We ran PBEsol on Pd₄Ag₅ in Immm (-3% (100) biaxial strain) and found that its density of electronic states g(E) within roughly 0.2 eV on either side of the Fermi level is 0.425 states/eV per atom, its E_strained − E_unstrained is 21.64 meV atom⁻¹ and its mean in-plane stress σ_∥ (positive = tensile) is -7.514 GPa.

We ran r2SCAN+SOC on ScRh₆Ga₅(010) in Cmmm (film 19.2 angstroms in thickness) and found that its density of electronic states g(E) within roughly 0.2 eV on either side of the Fermi level is 0.323 states/eV per atom.

When Sc₄Ga₂N in I4/mmm (same cell size and shape as Y₄Ga₂N) is calculated with PBEsol, the density of electronic states g(E) within roughly 0.2 eV on either side of the Fermi level is 0.683 states/eV per atom.

When CaZn₅As₄ in P3̄m1 is calculated with PBEsol, the density of electronic states g(E) within roughly 0.2 eV on either side of the Fermi level is 0.155 states/eV per atom, the elastic tensor component C11 is 111.4 GPa, the elastic tensor component C12 is 63.38 GPa, the elastic tensor component C13 is 36.84 GPa, the elastic tensor component C33 is 119.1 GPa and the elastic tensor component C44 is -1.33 GPa.

We ran HSE06 on In₄BiTe₃ in I4/mmm and found that its density of electronic states g(E) within roughly 0.2 eV on either side of the Fermi level is 0.331 states/eV per atom.

We ran LDA on Ti₂NiAl(100) in I4/mmm (film 10.3 angstroms in thickness) and found that its density of electronic states g(E) within roughly 0.2 eV on either side of the Fermi level is 1.107 states/eV per atom.

When SrPdAgSi₂(100) in I4̄m2 (film 4.3 angstroms in thickness) is calculated with LDA, the density of electronic states g(E) within roughly 0.2 eV on either side of the Fermi level is 0.448 states/eV per atom.

When CaTcF₆ in R3̄ (-1% (0001) biaxial strain) is calculated with HLE17 (remark: doubtful: the average over energy may be far from the value at the Fermi level itself, and can even change the other way), the density of electronic states g(E) within roughly 0.2 eV on either side of the Fermi level is 2.011 states/eV per atom.

When SrPd₂Zn in R3̄m is calculated with BEEF-vdW, the density of electronic states g(E) within roughly 0.2 eV on either side of the Fermi level is 0.376 states/eV per atom and the mean carrier speed at the Fermi energy is 6.727 10⁵ m/s.

When Zr₄AlAsN₂ in P6̄m2 is calculated with PBEsol, the density of electronic states g(E) within roughly 0.2 eV on either side of the Fermi level is 0.332 states/eV per atom, the shear modulus (VRH average) is 102.5 GPa, the Hill-averaged Young's modulus is 253.6 GPa, the elastic tensor component C11 is 272.3 GPa, the elastic tensor component C12 is 92.79 GPa and the elastic tensor component C13 is 108.1 GPa.

When CaAuAgIn(110) in F4̄3m (film 4.9 angstroms in thickness) is calculated with HSE06, the density of electronic states g(E) within roughly 0.2 eV on either side of the Fermi level is 0.435 states/eV per atom.

When CoAg₂Cu in P4/mmm is calculated with r2SCAN+SOC, the density of electronic states g(E) within roughly 0.2 eV on either side of the Fermi level is 0.388 states/eV per atom, the maximum local spin moment is 2.074 μB and the highest atom-resolved orbital moment m_L in absolute value is 0.083 μB.

When Nb₅Se₄ in I4/m is calculated with BEEF-vdW, the density of electronic states g(E) within roughly 0.2 eV on either side of the Fermi level is 0.566 states/eV per atom.

When Ir7Rh3 in C2/m is calculated with LDA, the density of electronic states g(E) within roughly 0.2 eV on either side of the Fermi level is 1.032 states/eV per atom.

We ran PBEsol on the (110) surface of Ti4TaRu3Al2 in P4mm (4.3 Å film) and found that its density of electronic states g(E) within roughly 0.2 eV on either side of the Fermi level is 0.887 states/eV per atom.

We ran HSE06 on MgZr₃Pt₂AuAl₂ in Amm2 and found that its density of electronic states g(E) within roughly 0.2 eV on either side of the Fermi level is 0.224 states/eV per atom.

When Y₂Pd₆Sb₃(101̄0) in P6̄2m (film 13.1 angstroms in thickness) is calculated with HSE06, the density of electronic states g(E) within roughly 0.2 eV on either side of the Fermi level is 0.336 states/eV per atom.

When columbium (Nb) is calculated with HSE03+SOC, the density of electronic states g(E) within roughly 0.2 eV on either side of the Fermi level is 1.341 states/eV per atom and the mean carrier speed at the Fermi energy is 6.290 10⁵ m/s.

We ran LDA on SrAu2CuGe in Imm2 (on the lattice of SrAu2AgGe) and found that its density of electronic states g(E) within roughly 0.2 eV on either side of the Fermi level is 0.427 states/eV per atom.

When HfNb₂ in P6̄m2 is calculated with PBEsol, the density of electronic states g(E) within roughly 0.2 eV on either side of the Fermi level is 1.201 states/eV per atom, the mean carrier speed at the Fermi energy is 3.275 10⁵ m/s, the elastic tensor component C11 is 218.4 GPa, the elastic tensor component C12 is 128.4 GPa, the elastic tensor component C13 is 95.21 GPa and the elastic tensor component C33 is 288.7 GPa.

We ran HSE06 on ZrIr₆Al in P4/mmm (uniaxially strained by +2% along [001], zero transverse strain) and found that its density of electronic states g(E) within roughly 0.2 eV on either side of the Fermi level is 0.577 states/eV per atom, its E_strained − E_unstrained is 7.420 meV atom⁻¹ and its uniaxial stress σ (positive in tension) is 8.133 GPa.

When BaNi₂SnSb in P4/nmm is calculated with PBEsol (remark: doubtful), the density of electronic states g(E) within roughly 0.2 eV on either side of the Fermi level is 0.613 states/eV per atom.

When AuInSn4 in I-4m2 (on the lattice of AuAgSn4) is calculated with r2SCAN, the density of electronic states g(E) within roughly 0.2 eV on either side of the Fermi level is 0.503 states/eV per atom.

We ran r2SCAN+SOC on ScCdPt₂In₂ in P4̄m2 and found that its density of electronic states g(E) within roughly 0.2 eV on either side of the Fermi level is 0.645 states/eV per atom.